| compound | space group | functional | result |
|---|---|---|---|
| bismuth niobate (BiNbO₄) | C2/c | DFT (r2SCAN) | cell volume 316.6 Å³; number of atoms in the cell 24; volume per atom 13.19 Å³ |
| BaIrGeO₆ | P312 | N12 | unit cell volume 129.7 Å³; number of atoms in the cell 9 |
| Zn4TeSe2S | P-42m | PBEsol+D3(BJ) | unit cell volume 177.0 Å³; number of formula units Z 1 |
| Pb2HgS3 | Immm | DFT (r2SCAN) | cell volume V (12 atoms) 298.0 Å³ |